Computed values

When B4 Dy1 Ni1 in Cmmm, No. 65 is calculated with DFT-PBE (remark: 4f levels left out), the calculated band gap Eg is 0.00 eV.

We ran DFT-HSE06 on Ba1 Cl1 F6 Sb1 in R3m, No. 160 and found that its calculated smallest valence-to-conduction band separation at the same k-point is 4.30 eV.

We ran DFT (LDA) on LuAsO4 in I41/amd (on the lattice of LuVO4) and found that its average electron effective mass is 0.42 mₑ.

Measurements on Te1 Zn1 (F-43m) find a formation enthalpy of -117.57 kJ/mol. When Te1 Zn1 is calculated with rSCAN (remark: doubtful: it includes the strain energy of another functional's geometry), the formation enthalpy is -0.56 eV per atom.

We ran DFT-r2SCAN on ZrNbMoC2 in R3m and found that its bulk modulus B is 229 GPa.

We ran rSCAN on Au3 Cu1 Sc4 in Im-3m, No. 229 (remark: doubtful: it includes the strain energy of another functional's geometry) and found that its E_mix (ref. ScAu and ScCu, both Pm-3m) is -1.137 meV per atom.

We ran DFT-r2SCAN on B2 Co1 W2 in P4/mbm, No. 127 and found that its ρ_calc is 14.52 g cm⁻³, its energy relative to competing phases is 102 meV per atom, its cohesive energy is 6.93 eV per atom and its N(EF) is 0.52 per eV per atom.

When Ta7 Ti1 in I4/mmm, No. 139 is calculated with DFT-r2SCAN, the ρ_calc is 15.19 g cm⁻³, the cohesive energy is 7.52 eV per atom and the N(EF) is 1.35 per eV per atom.

When Al1 H1 O2 in R3m, No. 160 is calculated with DFT-HSE06, the calculated smallest valence-to-conduction band separation at the same k-point is 8.07 eV.

When Co1 Li2 O2 in I-4m2, No. 119 is calculated with r2SCAN+rVV10, the largest atom-resolved magnetic moment is 2.37 Bohr magnetons, the saturation magnetization is 0.37 T and the magnetic energy difference ΔE = E_other − EFM (lowest-energy other order) is -106 meV per magnetic atom.

We ran PBEsol on HSE06 bands with spin–orbit coupling on rhombohedral Al4C3 ((0001) in-plane biaxial strain of +1%) and found that its directionally averaged electron mobility at 300 K is 169.6 cm2/V·s, its average in-plane electron mobility at 300 K (strain plane) is 225.1 cm2/V·s, its out-of-plane electron mobility at 300 K under in-plane strain is 58.53 cm2/V·s, its hole mobility μh at 300 K (averaged over directions) is 21.94 cm2/V·s, its 300 K average hole mobility in the plane of the applied strain is 27.00 cm2/V·s and its μh,⊥ (⊥ to strained plane, T = 300 K) is 11.81 cm2/V·s.

We ran revPBE on Cd1 Se2 Sn1 in P-4m2, No. 115 and found that its calculated band gap Eg is 0.41 eV.

We ran DFT-r2SCAN on EuB4O6F2 in P-3 and found that its ρ_calc is 4.07 g cm⁻³, its energy relative to competing phases is 77 meV per atom and its cohesive energy is 6.33 eV per atom.

We ran r2SCANh on ZnB2S4 in I-4 and found that its calculated smallest valence-to-conduction band separation at the same k-point is 3.65 eV, its ρ_calc is 3.26 g cm⁻³ and its energy relative to competing phases is 33 meV per atom.

Measurements on Y2O3 (cubic, Ia-3) find a cohesive energy of 7.2726 eV per atom (0 K). Measurements on Y2O3 (cubic, Mn2O3 type, Ia-3) find a density of 5.01 g/cm³ (X-ray cell dimensions). We ran DFT-PBE on Y2O3 in R-3c and found that its ρ_calc is 5.07 g cm⁻³ and its cohesive energy is 7.07 eV per atom.

We ran DFT (LDA) on F3 I1 Na4 in Pm-3m, No. 221 and found that its orientationally averaged electronic relative permittivity εr,∞ is 2.350, its n_avg (long-wavelength limit, mean over directions) is 1.533 and its signed birefringence (nε − nω) is 0.000.

We ran a fit to the RPA's screening (on r2SCAN's bands) on Bi1 Cl6 Tl3 in P2_1/c, No. 14 and found that its screening parameter is 1.17 Å⁻¹.

We ran PBE0@PBE on ordered In0.5Al0.5P0.5As0.5 in P3m1, No. 156 and found that its calculated band gap Eg is 2.62 eV.

When Co2Sb3As3 in R-3 is calculated with DFT-PBE, the formation enthalpy is -0.21 eV per atom.

We ran DFT-HSE06 on F1 Lu1 O3 Te1 in P2_1/m, No. 11 and found that its calculated band gap Eg is 4.49 eV.

We ran r2SCAN+U on Fe1 Mn2 Na1 O4 in I-4, No. 82 and found that its largest atom-resolved magnetic moment is 4.01 Bohr magnetons, its saturation magnetization is 0.55 T and its magnetic energy difference ΔE = E_other − EFM (lowest-energy other order) is -217 meV per magnetic atom.

We ran linear response in PBEsol on I1 Ir2 La2 in R-3m, No. 166 and found that its EPC constant λ is 0.44.

We ran PET-MAD-S 1.6 (machine-learned potential) on AlB2-type HfB2 in P6/mmm, No. 191 (at p = 7.5 GPa) and found that its lowest q = 0 optical phonon frequency ν_opt (minus sign if imaginary) is 456.5 cm⁻¹.

When Ti4As3 in I-43d is calculated with DFT-r2SCAN, the magnetic moment per atom is 0.00 μB per atom.